Calculated properties

1. Ac3NpRb3Se8 [R-3m, #166]: r²SCAN+rVV10 unit cell volume (hexagonal axes, Z = 3) 1673 Å³, volume per atom 37.18 Å³
2. CV2 [P-3m1, #164]: r²SCAN+SOC unit cell volume 32.27 Å³, number of atoms in the cell 3
3. orthorhombic platinum silicide [Pnma, #62]: GGA-PBE unit cell volume 123.1 Å³, number of atoms in the cell 8, volume per atom 15.39 Å³
4. Hg3STe2 [Imm2, #44]: Stillinger-Weber (force field) unit cell volume 366.3 Å³, number of atoms in the cell 12, volume per atom 30.53 Å³